Simulation summary

r2SCAN, against HSE06's band edges run on monoclinic ordered In₀.₂₅Al₀.₇₅N [Cm], C dopant on a N site finished: defect's donor level, below the conduction-band bottom = 2.72 eV, defect's deepest level, from the nearer band edge = 1.67 eV, dopant acceptor level above the valence-band top = 1.84 eV
r2SCAN, against HSE06's band edges run on cubic ordered Mg₀.₇₅Cd₀.₂₅S [P-43m], Ru dopant on a Mg site finished: defect's donor level, below the conduction-band bottom = 2.02 eV, defect's acceptor level, above the valence-band top = 3.05 eV, defect's deepest level, from the nearer band edge = 1.75 eV
r2SCAN, against HSE06's band edges run on In4GeS4 [Pa-3], interstitial Be finished: defect's donor level, below the conduction-band bottom = 0.32 eV, defect's deepest level, from the nearer band edge = 0.32 eV
r2SCAN, against HSE06's band edges run on LuAG (lutetium aluminum garnet), Sc in an interstitial position finished: defect's donor level, below the conduction-band bottom = 0.85 eV, defect's acceptor level, above the valence-band top = 5.79 eV, defect's deepest level, from the nearer band edge = 1.71 eV